Computed values

Q: What does r2SCAN+rVV10 give for monoclinic C$_{3}$H$_{9}$Br$_{3}$P$_{2}$ in P2$_{1}$/c, no. 14?
A: The C 2p orbital occupancy per atom is 3.6, the VBM-referenced center of mass of the occupied C 2p partial DOS is -5.37 eV, the H 1s orbital occupancy per atom is 0.6, the VBM-referenced center of mass of the occupied H 1s partial DOS is -5.50 eV, the P 3p orbital occupancy per atom is 2.7 and the Br 4p orbital occupancy per atom is 5.4.

Q: What does r2SCAN give for monoclinic KIr(PO$_{4}$)$_{2}$ in C2/m, no. 12?
A: The K 3p orbital occupancy per atom is 6.0, the VBM-referenced center of mass of the occupied K 3p partial DOS is -11.04 eV, the Ir 5d orbital occupancy per atom is 6.4, the VBM-referenced center of mass of the occupied Ir 5d partial DOS is -4.03 eV, the P 3p orbital occupancy per atom is 1.1 and the VBM-referenced center of mass of the occupied P 3p partial DOS is -5.61 eV.

Q: What does r2SCAN give for orthorhombic Sr$_{2}$SnN$_{2}$ in Cmce, no. 64?
A: The Sn 5s orbital occupancy per atom is 1.3, the occupied Sn 5s band centre relative to E$_{F}$ is -7.39 eV, the Sn 5p orbital occupancy per atom is 2.1, the occupied Sn 5p band centre relative to E$_{F}$ is -3.01 eV, the N 2p orbital occupancy per atom is 4.6 and the occupied N 2p band centre relative to E$_{F}$ is -1.97 eV.

Q: What does r2SCAN+rVV10 give for triclinic C$_{14}$H$_{12}$Br$_{2}$N$_{8}$O$_{4}$Pd in P$\bar{1}$, no. 2?
A: The Pd 4d orbital occupancy per atom is 8.7, the VBM-referenced center of mass of the occupied Pd 4d partial DOS is -1.78 eV, the C 2p orbital occupancy per atom is 2.3, the VBM-referenced center of mass of the occupied C 2p partial DOS is -6.48 eV, the O 2p orbital occupancy per atom is 4.6 and the VBM-referenced center of mass of the occupied O 2p partial DOS is -4.07 eV.

Task: estimate the r2SCAN result for Sc2Ni2Cu in C2/c.
Answer: Sc 3d orbital occupancy per atom 1.9, occupied Sc 3d band centre relative to E$_{F}$ -2.20 eV, Ni 3d orbital occupancy per atom 8.9, occupied Ni 3d band centre relative to E$_{F}$ -2.10 eV, Cu 3d orbital occupancy per atom 9.7 and occupied Cu 3d band centre relative to E$_{F}$ -3.31 eV

Q: What does r2SCAN+rVV10 give for orthorhombic Cs$_{3}$IF$_{2}$ in Immm, no. 71?
A: The Cs 5p orbital occupancy per atom is 5.9, the VBM-referenced center of mass of the occupied Cs 5p partial DOS is -6.31 eV, the I 5p orbital occupancy per atom is 5.7, the VBM-referenced center of mass of the occupied I 5p partial DOS is -0.28 eV, the F 2p orbital occupancy per atom is 5.9 and the VBM-referenced center of mass of the occupied F 2p partial DOS is -1.23 eV.

Task: estimate the r2SCAN+U result for monoclinic NaUVO$_{5}$ in C2/c, no. 15.
Answer: O 2p orbital occupancy per atom 4.7 and VBM-referenced center of mass of the occupied O 2p partial DOS -4.37 eV

Task: estimate the r2SCAN+rVV10 result for Y3InSe in Pnma.
Answer: Y 4d orbital occupancy per atom 2.1, occupied Y 4d band centre relative to E$_{F}$ -2.03 eV, In 5s orbital occupancy per atom 1.2, occupied In 5s band centre relative to E$_{F}$ -5.57 eV, In 5p orbital occupancy per atom 2.6 and occupied In 5p band centre relative to E$_{F}$ -1.57 eV

Task: estimate the r2SCAN+rVV10 result for triclinic Na$_{5}$P$_{3}$O$_{10}$·6H$_{2}$O in P$\bar{1}$, no. 2.
Answer: H 1s orbital occupancy per atom 0.4, VBM-referenced center of mass of the occupied H 1s partial DOS -6.69 eV, P 3p orbital occupancy per atom 1.1, VBM-referenced center of mass of the occupied P 3p partial DOS -5.07 eV, O 2p orbital occupancy per atom 5.1 and VBM-referenced center of mass of the occupied O 2p partial DOS -2.96 eV

Task: estimate the r2SCAN result for monoclinic CsSb$_{2}$F$_{7}$ in C2/c, no. 15.
Answer: F 2p orbital occupancy per atom 5.6 and VBM-referenced center of mass of the occupied F 2p partial DOS -3.17 eV

Task: estimate the r2SCAN result for hexagonal Al$_{5}$O$_{7}$(OH) in P6$_{3}$mc, no. 186.
Answer: Al 3p orbital occupancy per atom 0.7, VBM-referenced center of mass of the occupied Al 3p partial DOS -4.21 eV, O 2p orbital occupancy per atom 5.2, VBM-referenced center of mass of the occupied O 2p partial DOS -3.20 eV, H 1s orbital occupancy per atom 0.3 and VBM-referenced center of mass of the occupied H 1s partial DOS -7.68 eV

Task: estimate the r2SCAN result for monoclinic Ba$_{2}$Ni$_{2}$Sn$_{2}$N in C2/m, no. 12.
Answer: Sn 5p orbital occupancy per atom 3.2, occupied Sn 5p band centre relative to E$_{F}$ -2.32 eV, N 2p orbital occupancy per atom 4.4 and occupied N 2p band centre relative to E$_{F}$ -4.23 eV

Q: What does r2SCAN give for monoclinic Ag$_{2}$HgSiSeS$_{3}$ in Cm, no. 8?
A: The Ag 4d orbital occupancy per atom is 9.8, the VBM-referenced center of mass of the occupied Ag 4d partial DOS is -3.22 eV, the Hg 5d orbital occupancy per atom is 10, the VBM-referenced center of mass of the occupied Hg 5d partial DOS is -6.86 eV, the Si 3p orbital occupancy per atom is 2.2 and the Se 4p orbital occupancy per atom is 4.7.

Task: estimate the r2SCAN+rVV10 result for monoclinic KLaSiS$_{4}$ in P2$_{1}$/m, no. 11.
Answer: K 3p orbital occupancy per atom 6.0, VBM-referenced center of mass of the occupied K 3p partial DOS -12.77 eV, La 5d orbital occupancy per atom 1.7, La 4f orbital occupancy per atom 0.2, VBM-referenced center of mass of the occupied La 4f partial DOS -1.27 eV and Si 3p orbital occupancy per atom 2.2

Task: estimate the r2SCAN result for tetragonal V$_{2}$FeNi in P4/mmm, no. 123.
Answer: V 3d orbital occupancy per atom 3.9, occupied V 3d band centre relative to E$_{F}$ -2.25 eV, Fe 3d orbital occupancy per atom 6.8, occupied Fe 3d band centre relative to E$_{F}$ -2.89 eV, Ni 3d orbital occupancy per atom 8.8 and occupied Ni 3d band centre relative to E$_{F}$ -2.67 eV

Task: estimate the r2SCAN result for tetragonal CsLiMnS$_{2}$ in I$\bar{4}$m2, no. 119.
Answer: Cs 5p orbital occupancy per atom 6.0, VBM-referenced center of mass of the occupied Cs 5p partial DOS -8.47 eV, Mn 3d orbital occupancy per atom 5.4, VBM-referenced center of mass of the occupied Mn 3d partial DOS -2.35 eV, S 3p orbital occupancy per atom 5.2 and VBM-referenced center of mass of the occupied S 3p partial DOS -2.32 eV

Task: estimate the r2SCAN+U result for Mn2Sb2O7 in Fd-3m.
Answer: O 2p orbital occupancy per atom 5.1 and VBM-referenced center of mass of the occupied O 2p partial DOS -4.18 eV

Task: estimate the r2SCAN+U result for tetragonal MnTaMoO$_{6}$ in P4$_{2}$nm, no. 102.
Answer: O 2p orbital occupancy per atom 4.9 and VBM-referenced center of mass of the occupied O 2p partial DOS -4.16 eV

Task: estimate the r2SCAN+rVV10 result for ramanite-(Rb) (RbB$_{5}$O$_{6}$(OH)$_{4}$·2H$_{2}$O).
Answer: Rb 4p orbital occupancy per atom 6.0, VBM-referenced center of mass of the occupied Rb 4p partial DOS -7.37 eV, H 1s orbital occupancy per atom 0.4, VBM-referenced center of mass of the occupied H 1s partial DOS -6.02 eV, B 2p orbital occupancy per atom 1.1 and VBM-referenced center of mass of the occupied B 2p partial DOS -4.45 eV

Task: estimate the r2SCAN+U result for monoclinic TlNiCo$_{3}$O$_{8}$ in C2/m, no. 12.
Answer: Co 3d orbital occupancy per atom 7.1, VBM-referenced center of mass of the occupied Co 3d partial DOS -2.59 eV, O 2p orbital occupancy per atom 4.9 and VBM-referenced center of mass of the occupied O 2p partial DOS -3.43 eV

Q: What does r2SCAN give for TiTaSbO6 in P-1?
A: The Sb 5p orbital occupancy per atom is 1.4, the VBM-referenced center of mass of the occupied Sb 5p partial DOS is -3.62 eV, the O 2p orbital occupancy per atom is 4.9 and the VBM-referenced center of mass of the occupied O 2p partial DOS is -2.98 eV.

Task: estimate the r2SCAN+U+rVV10 result for orthorhombic KMnBr$_{3}$ in Pnma, no. 62.
Answer: K 3p orbital occupancy per atom 6.0, VBM-referenced center of mass of the occupied K 3p partial DOS -12.45 eV, Mn 3d orbital occupancy per atom 5.2, VBM-referenced center of mass of the occupied Mn 3d partial DOS -3.24 eV, Br 4p orbital occupancy per atom 5.7 and VBM-referenced center of mass of the occupied Br 4p partial DOS -1.92 eV

Task: estimate the r2SCAN result for Ca2YBiO6 in R-3.
Answer: Y 4d orbital occupancy per atom 1.2, VBM-referenced center of mass of the occupied Y 4d partial DOS -1.91 eV, Bi 6s orbital occupancy per atom 0.9, VBM-referenced center of mass of the occupied Bi 6s partial DOS -7.98 eV, Bi 6p orbital occupancy per atom 1.1 and VBM-referenced center of mass of the occupied Bi 6p partial DOS -3.40 eV

Q: What does r2SCAN give for tetragonal Ti$_{2}$Mn$_{3}$Al in P4/mmm, no. 123?
A: The Ti 3d orbital occupancy per atom is 3.0, the occupied Ti 3d band centre relative to E$_{F}$ is -1.60 eV, the Mn 3d orbital occupancy per atom is 5.8, the occupied Mn 3d band centre relative to E$_{F}$ is -2.39 eV, the Al 3p orbital occupancy per atom is 2.6 and the occupied Al 3p band centre relative to E$_{F}$ is -3.43 eV.